Computed values

r2SCAN run on HfTiSi2 (Pmc21) finished: electronic density of states at the Fermi level N(EF) = 0.22 per eV per atom
r2SCAN run on Al4NP2As (Pmm2), -0.5% uniaxial strain along [001] finished: calculated bandgap = 1.25 eV
r2SCAN+SOC run on CaPt2Au4 (No. 139) finished: mean density of states in a window of roughly ±0.2 eV centred on EF = 0.408 states/eV per atom
r2SCAN run on Au7P10I (No. 162) finished: hull distance = 0.0 meV/atom, atomization energy per atom = 3.47 eV per atom, D_calc = 8.03 g/cm^3, DFT+SOC formation energy = -0.191 eV per atom
r2SCAN+U run on Ca2NiRhO6 (No. 14) finished: net magnetic moment μ = 0.00 μB/atom
HSE06 run on GaTiV2O6 (R3) finished: calculated minimum direct band gap = 1.31 eV
HSE06 run on Cs2ScGaS4 (Fddd) finished: calculated minimum direct band gap = 3.89 eV, calculated band-gap energy (incl. SOC) = 3.89 eV
r2SCAN+rVV10 run on Y2Se3 (No. 15) finished: mean Bader charge on yttrium atoms = 1.96 e, mean Bader charge on selenium atoms = -1.31 e
r2SCAN run on MgRh3In2 (No. 164) finished: calculated bandgap = 0.00 eV
r2SCAN+U+rVV10 run on Ba4CaCu2O6(CO3) (No. 38) finished: bulk elastic modulus = 85 GPa
r2SCAN run on Mn2Pd5In (Pbam) finished: free-carrier plasma frequency = 4.62 eV, root-mean-square Fermi velocity = 7.45 ×10⁵ m/s, product of electrical resistivity ρ and carrier mean free path λ = 18.6 ×10⁻¹⁶ Ω m², ħω_p,min = 4.33 eV, largest principal value of ωp = 4.83 eV, ρ0λ along the best axis = 17.9 ×10⁻¹⁶ Ω m²
HSE03 run on ScPd2Zn3 (No. 99) finished: mean atomic volume = 15.7 Å³ per atom
r2SCAN with HSE06 band edges run on CaGe contact on GaAs (001) (remark: this method failed its lab check) finished: electron Schottky barrier = 0.33 eV, hole Schottky barrier = 0.89 eV
r2SCAN run on KRuIrO6 (No. 149) finished: hull distance = 33 meV/atom, atomization energy per atom = 4.58 eV per atom, D_calc = 5.19 g/cm^3, DFT+SOC formation energy = -1.112 eV per atom
PET-OMAD-S (machine-learned potential) run on Mg6InAl (No. 38) (remark: without LO-TO splitting) finished: highest phonon wavenumber at q = 0 (without LO–TO splitting) = 258 cm⁻¹
HSE06 run on BaSr3Mn4O12 (No. 187) finished: max abs(m) in Mn atomic spheres = 2.58 μB